DFT results

When Nb₆Si₄H (space group Pm, No. 6) is calculated with r2SCAN meta-GGA, the volume is 15 Å³ per atom.
When Al₃P₂As (space group Pmn2₁, No. 31) is calculated with GFN1-xTB (tight binding), the bulk modulus is 69 GPa.
We ran r2SCAN+U on CaMg₁₄CrO₁₆ (space group Pmmm, No. 47) and found that its field gradient Vzz (Ca) is -3.90 ×10²¹ V/m², its field gradient's asymmetry (Ca) is 0.68, its quadrupole coupling size (Ca) is 3.85 MHz, its highest NQR line (Ca) is 0.784 MHz, its field gradient Vzz (Cr) is 9.52 ×10²¹ V/m² and its field gradient's asymmetry (Cr) is 0.67.
When CuAgIn4 (space group I4/mcm) is calculated with r2SCAN meta-GGA, the field gradient Vzz (In) is 4.57 ×10²¹ V/m², the field gradient's asymmetry (In) is 0.18, the quadrupole coupling size (In) is 85.3 MHz and the highest NQR line (In) is 14.2 MHz.
We ran r2SCAN meta-GGA on Au₇Al (space group I4/mmm, No. 139) and found that its density of states within about 0.2 eV of the Fermi level is 0.268 states/eV per atom.
We ran HSE06 hybrid DFT on MgFeGe2O6 (space group C2/c) and found that its sizes of the largest moments within atomic spheres (Fe) is 3.47 μB.
When the (0 1 0) facet of monoclinic InPO₄·2H₂O (H (out of OH₂) termination above half a plane of O, OH (out of OH₂) and PO) is calculated with r2SCAN meta-GGA, the outer atoms move out from slab middle (H) is 0.28 Å.
We ran HSE06 with r2SCAN's spin-orbit shift on 1L-CdBr₂/1L-PtTeS and found that its computed lower sheet's gap is 1.23 eV and its computed upper sheet's gap is 4.38 eV.